Calculated properties

Compound & Symmetry & Case & Method & Result \\
\hline
Ga2SiS & I-42d, no. 122 & - & r²SCAN & electric field gradient (EFG) Vzz at sulfur nuclei 0.87 ×10²¹ V/m²; η of the EFG at S 0.00; modulus of the sulfur nuclear quadrupole coupling e²Qq/h 1.46 MHz; highest pure quadrupole resonance frequency of sulfur 0.728 MHz \\
Ti4ZrC2Se & P-6m2 & - & PET-MAD-S 1.6 (machine-learned potential) & bulk modulus 128 GPa \\
Fr4BiSbCl12 & P4/mmm, no. 123 & - & r²SCAN+rVV10 & electric field gradient (EFG) Vzz at francium nuclei -3.61 ×10²¹ V/m²; η of the EFG at Fr 0.18; electric field gradient (EFG) Vzz at bismuth nuclei 3.16 ×10²¹ V/m²; η of the EFG at Bi 0.00; modulus of the bismuth nuclear quadrupole coupling e²Qq/h 32.2 MHz; highest pure quadrupole resonance frequency of bismuth 5.37 MHz \\
Cu6Hf2TaAs6 & P-31m, no. 162 & +3% equibiaxial strain in (11-20) & PET-OMAD-S (machine-learned potential) & strain energy 11.77 meV/atom; direction-averaged in-plane stress σip (positive for tension) 3.835 GPa \\